Task: estimate the DFT-r2SCAN result for half-Heusler DyNiBi (remark: signs depend on the cell's orientation).
Answer: Pockels tensor component r41 (electronic part) 8.44 pm/V

Q: What does DFT-r2SCAN give for CNAS (Ca3Al3NbSi2O14) (remark: signs depend on the cell's orientation)?
A: The Pockels tensor component r11 (electronic part) is 0.34 pm/V and the Pockels tensor component r41 (electronic part) is 0.00 pm/V.

Q: What does r2SCAN and r2SCAN+rVV10 give for orthorhombic HgZn3Se4 (space group Pmn21) (remark: signs depend on the cell's orientation)?
A: The Pockels tensor component r33 (electronic part) is -3.40 pm/V, the Pockels tensor component r13 (electronic part) is 1.58 pm/V, the Pockels tensor component r51 (electronic part) is 1.56 pm/V, the Pockels tensor component r23 (electronic part) is 1.44 pm/V and the Pockels tensor component r42 (electronic part) is 1.40 pm/V.

Q: What does DFT-r2SCAN give for monoclinic Ba3SrN2F2 (space group Cm) (remark: signs depend on the cell's orientation)?
A: The Pockels tensor component r42 (electronic part) is 1.86 pm/V, the Pockels tensor component r33 (electronic part) is -3.16 pm/V, the Pockels tensor component r23 (electronic part) is 1.91 pm/V, the Pockels tensor component r21 (electronic part) is -1.08 pm/V, the Pockels tensor component r62 (electronic part) is -1.27 pm/V and the Pockels tensor component r53 (electronic part) is -1.62 pm/V.

Task: estimate the DFT-r2SCAN result for kesterite-type copper zinc silicon selenide (remark: signs depend on the cell's orientation).
Answer: Pockels tensor component r41 (electronic part) 1.49 pm/V, Pockels tensor component r63 (electronic part) 1.48 pm/V, Pockels tensor component r51 (electronic part) 1.33 pm/V and Pockels tensor component r13 (electronic part) 1.32 pm/V

Task: estimate the r2SCAN and r2SCAN+rVV10 result for hexagonal zirconium diselenide (space group P63mc) (remark: signs depend on the cell's orientation).
Answer: Pockels tensor component r33 (electronic part) 3.57 pm/V, Pockels tensor component r51 (electronic part) -0.15 pm/V and Pockels tensor component r13 (electronic part) -0.07 pm/V

Q: What does DFT-r2SCAN give for BiGa3(BO3)4 (space group R32) (remark: signs depend on the cell's orientation)?
A: The Pockels tensor component r11 (electronic part) is -1.00 pm/V and the Pockels tensor component r41 (electronic part) is 0.00 pm/V.

Q: What does DFT-r2SCAN give for monoclinic TaNbO5 (space group Cc) (remark: signs depend on the cell's orientation)?
A: The Pockels tensor component r11 (electronic part) is -2.29 pm/V, the Pockels tensor component r33 (electronic part) is 0.90 pm/V, the Pockels tensor component r42 (electronic part) is 0.38 pm/V, the Pockels tensor component r62 (electronic part) is -0.41 pm/V, the Pockels tensor component r23 (electronic part) is 0.31 pm/V and the Pockels tensor component r51 (electronic part) is 0.45 pm/V.

Q: What does DFT-r2SCAN give for tetragonal Na5Tb4Si4O16F (space group I-4) (remark: signs depend on the cell's orientation)?
A: The Pockels tensor component r63 (electronic part) is 0.01 pm/V, the Pockels tensor component r41 (electronic part) is 0.01 pm/V and the Pockels tensor component r51 (electronic part) is 0.06 pm/V.

Task: estimate the DFT-r2SCAN result for orthorhombic CuGaSeS (space group I212121) (remark: signs depend on the cell's orientation).
Answer: Pockels tensor component r41 (electronic part) -1.87 pm/V, Pockels tensor component r52 (electronic part) -1.86 pm/V and Pockels tensor component r63 (electronic part) -1.86 pm/V